Calculations on interstitial Hf in HfO2 in Pca21 with DFT-HSE06 yield a photoluminescence linewidth at 300 K for recombination of a valence-band hole with the defect in charge state +3 of 0.71 eV.
With DFT-HSE06, we obtain for Rb3Y2UTe6 in C2/m a calculated VBM–CBM gap of 1.38 eV.
With DFT-r2SCAN, we obtain for the (10-14) surface of MgPdO3 in R3c (ending in half a plane of O over O and Pd) a WF of 6.38 eV.
Calculations on tetragonal ThOS(001)/cubic Si(100) with r2SCAN+rVV10 yield a shortest interatomic distance across the interface of 2.25 Å and an interface dipole barrier of -0.364 eV.
Calculations on YSc2O4 in Cmcm with isotropic Eliashberg theory in r2SCAN yield an isotropic Migdal–Eliashberg critical temperature of 0.2 K.
With DFT-r2SCAN, we obtain for CaPb2UO6 in P21/c an E_f of -2.52 eV/atom.
With DFT-r2SCAN, we obtain for the Mössbauer hyperfine parameters of 193Ir in Rh3Ir4Pt2 in C2/m an average Mössbauer isomer shift (IS) referenced to iridium metal of 0.22 mm/s.
Calculations on Cs6CdCl8 in Fm-3m with DFT-r2SCAN yield a r²SCAN bandgap excluding SOC of 4.58 eV.
With DFT-r2SCAN, we obtain for ZrPtSi in Pnma an rms displacement u_rms of Si along [100] at T = 298 K of 0.065 Å, a r.m.s. amplitude of vibration of silicon parallel to the b axis at 298 K of 0.062 Å and an rms thermal displacement of Si atoms parallel to c at 298 K of 0.065 Å.
With DFT-r2SCAN, we obtain for La3Cu2Al2 in Immm a La 5d projected DOS at the Fermi level (states/eV per La atom) of 0.90, a La 4f projected DOS at the Fermi level (states/eV per La atom) of 0.088, a Cu 3d projected DOS at the Fermi level (states/eV per Cu atom) of 0.088 and an Al 3p projected DOS at the Fermi level (states/eV per Al atom) of 0.58.
Calculations on half-Heusler LuPdBi with DFT-r2SCAN yield a mean atomic volume of 24.0 Å^3/atom.
With r2SCAN+rVV10, we obtain for monolayer MoTe2 on Pd(100) an unrelaxed W_sep of 1.735 J m⁻², an interfacial spacing of 2.335 Å, a contact work function of 5.180 eV and a sheet-induced vacuum level shift of -0.716 eV.
With r2SCAN+D4, we obtain for MoSeS in P-3m1 a shear modulus of 35 GPa and a modulus of elasticity in tension of 86 GPa.
Calculations on Co2BeB in P-6m2 (double counting: fixed, bands: pbesol, kelvin: 600) with PBEsol+DMFT at 600 K with a fixed double counting yield a relative DMFT spectral weight of the magnetic ions at the poorer gap edge (taken as 0 for no gap or a gap set by a wide band) of 0.00 %.
Calculations on YSc2Mg in I4/mmm with DFT-r2SCAN yield a main component V_zz of the EFG tensor at Y of 0.57 ×10²¹ V/m², a (V_xx − V_yy)/V_zz at the Y site of 0.00, a main component V_zz of the EFG tensor at Mg of -0.44 ×10²¹ V/m², a (V_xx − V_yy)/V_zz at the Mg site of 0.00, a magnitude of e²qQ/h at the Mg site of 2.12 MHz and a Mg NQR frequency ν_NQR (highest line) of 0.637 MHz.
With vdW-DF-cx, we obtain for CsBrCl2 in R-3m a mean atomic volume of 31.6 Å^3/atom.